First-principles data

According to r2SCAN meta-GGA, ZnV2O6 (zinc metavanadate) in Amm2 (+2% biaxial strain in the (001) plane, other dimensions held) (remark: doubtful: two programs disagree under PBEsol) has a minimum first-shell distance around V of 1.567 Å. At the r2SCAN meta-GGA level, Sr2ZnOsO6 in I4/m shows a maximum atomic magnetic moment μ_max of 0.90 μ_B, a magnetic polarization J of 0.19 T, an abs(P(EF)) of 100 % and a FM stabilisation energy against the most favourable competing order of 29 meV per magnetic atom. At the r2SCAN with HSE06 band edges level, substitutional Al on the Si site (AlSi) in Ge2SiO6 in C2/c (remark: further charges may be stable) shows a (0/−) CTL above the VBM of 2.37 eV and a (0/−) CTL below the CBM of 3.53 eV. At the r2SCAN meta-GGA level, Co2BaS3 in Cmcm shows a hole effective mass along c of 0.88 m_e, a hole effective mass along the b axis of 3.5 m_e and an effective hole mass parallel to a of 5.2 m_e. According to r2SCAN meta-GGA, AlGaSb2(001) covered by Rh2P has an interface energy of 0.62 J/m^2. According to r2SCAN meta-GGA, Sn3Au5Ca4 in Cm has a volume per atom of 24 A^3/atom. According to PBEsol+DMFT at 600 K with a fixed double counting, Ni20V3B6 in Fm-3m (double counting: fixed, bands: pbesol, kelvin: 600) has a magnetic-ion PDOS normalized to the total DOS at the poorer DMFT gap edge (0 when the gap is absent or determined by a wide band) of 0.00 %. According to r2SCAN shifted to the HSE06 gap, AlCa3N3 in P63/m has a refractive index in the long-wavelength limit of 2.31, a clamped-ion dielectric permittivity ε(∞) of 5.33, an index of refraction n for 589 nm light of 2.59, a birefringence Δn at long wavelengths of 0.166, a refractive-index anisotropy at 589 nm of 0.341 and a direct absorption onset at α = 1 μm⁻¹ of 2.19 eV. According to r2SCAN+rVV10, Ru2TaTe6 in C2/m has a mean Bader charge on ruthenium atoms of -0.12 e, a mean Bader charge on tantalum atoms of 1.31 e and a mean Bader charge on tellurium atoms of -0.18 e. According to HSE06+SOC, mobile electrons in half-Heusler NiScSb has a S at carrier concentration 1e+18 cm⁻³ and T = 300 K of -580 uV/K, a S at carrier concentration 1e+19 cm⁻³ and T = 300 K of -385 uV/K, a S at carrier concentration 1e+20 cm⁻³ and T = 300 K of -194 uV/K and a S at carrier concentration 1e+21 cm⁻³ and T = 300 K of -53 uV/K. According to r2SCAN meta-GGA, CuNiLa2Ge4(001) surface in Amm2 (La-terminated, with Ge beneath and, on the other side, Cu-terminated, with 2 Ge beneath) has a mean surface excess energy per unit area of 1.50 J/m^2 and a directionally averaged mean tensile surface stress f of 1.2 N/m. According to r2SCAN+rVV10, K2Sb4S7(20-1) surface in C2/c has a γ_surf of 0.4 J/m^2.